Calculated properties

With DFT (PBEsol), we obtain for CaMg2As2 (calcium magnesium arsenide) in P-3m1 a calculated band gap of 1.14 eV.

With DFT (r2SCAN), we obtain for Na3CaCoFe3O8 in P-4 a maximum on-site magnetic moment of 3.55 μ_B, a saturation magnetisation μ_0M_s of 0.11 T and an E(lowest non-FM order) − E(FM) of -260 meV per magnetic atom.

With DFT (r2SCAN), we obtain for BGO (bismuth orthogermanate) a net magnetic moment μ of 0.00 μB per atom.

With hybrid DFT (HSE06), we obtain for beta-diarsenic tritelluride a calculated band gap of 0.55 eV. As measured, As2Te3 (amorphous) has an optical gap of 0.83 eV (298 K, from (αħω)^1/2 extrapolation).

Calculations on HgInSb (mercury indium antimonide) in P63/mmc with r2SCAN+rVV10, from the Fermi surface yield a direction-averaged plasma frequency of 3.79 eV.

With DFT (r2SCAN), we obtain for Li6BN3 in P63/m a density of 1.94 g/cm³, an energy relative to competing phases of 79 meV per atom and a cohesive energy of the solid of 3.68 eV per atom.

With GW (G₀W₀@HSE06), we obtain for KAuS (potassium gold sulfide) in Cmcm a calculated band gap of 3.86 eV.

Calculations on vanadous chloride (VCl2) in Fm-3m with DFT (PBEsol) yield a DOS within ~0.2 eV of EF of 0.714 states/eV per atom, a Fermi-surface average of vF of 2.062 10⁵ m/s, a DOS spin polarization near EF of 100 % and a largest on-site spin moment of 2.582 μ_B.

Calculations on the Cu-Pt compound CuPt in P-6m2 with PET-OMAD-S (machine-learned potential) yield an atomic volume of 13.4 Å³/atom.

With DFT (LDA), we obtain for CsCl-type LaIn in Pm-3m an atomic volume of 28.6 Å³/atom.

Calculations on rubidium manganese tribromide (RbMnBr3) in P63/mmc with r2SCAN+U+rVV10 yield a density of 4.10 g/cm³ and an energy relative to competing phases of -15 meV per atom. In the lab, it shows a density of 3.98 g/cm³ (CsNiCl3 type, 298 K, pycnometry).

With DFT (PBE), we obtain for Au3GaSCl4 in Cmcm (no spin) a formation energy of -0.58 eV per atom.